Simulation summary

| Compound | Space group | System | Theory | Work function [eV] |
|---|---|---|---|---|
| Hf₈C₂N₃ (100) surface | #12 | d_slab = 10.5 Å | PBEsol | 4.9 |
| RuRh₄Pt₄ (100) surface | #139 | d_slab = 12.2 Å | r2SCAN | 4.8 |